Simulation summary

Ag3AsS4 (Pmn21) by PET-OMAD-S+D3(BJ) (machine-learned potential) => lowest optical phonon at the zone centre (negative if imaginary) 25.34 cm⁻¹
Nd3Ni6Ga2 (Im-3m) by DFT (r2SCAN) => field gradient Vzz (Ni) -2.40 ×10²¹ V/m², field gradient's asymmetry (Ni) 0.01, quadrupole coupling size (Ni) 9.40 MHz, highest NQR line (Ni) 4.70 MHz, field gradient Vzz (Ga) 3.30 ×10²¹ V/m², field gradient's asymmetry (Ga) 0.00
N₂H₄·H₂O (No. 152) by r2SCAN+rVV10 shifted to the HSE06 gap => refractive index at 589 nm (across c) 1.50, refractive index at 589 nm (along c) 1.48
HgZn2CdSSe3 (Cm), +1.5% biaxial strain in the (001) plane, other dimensions held by DFT (r2SCAN) => lowest optical phonon at the zone centre (negative if imaginary) 27.39 cm⁻¹
Y₂Mn₅Co₁₂ (No. 166) by r2SCAN + spin-orbit coupling => spin magnetisation 1.64 T
SrMgAu₂In₂ (No. 164) by SevenNet-0 (machine-learned potential) => lowest optical phonon at the zone centre (negative if imaginary) 29.10 cm⁻¹
Pb₄Sb₆S₁₃ (No. 12) by hybrid DFT (HSE06) => calculated least direct gap 1.46 eV, calculated band gap with spin-orbit coupling 1.39 eV, calculated least direct gap with spin-orbit coupling 1.39 eV
BiGa₂AlS₆ (No. 15) by hybrid DFT (HSE06) => calculated least direct gap 2.38 eV, calculated band gap with spin-orbit coupling 1.88 eV, calculated least direct gap with spin-orbit coupling 1.96 eV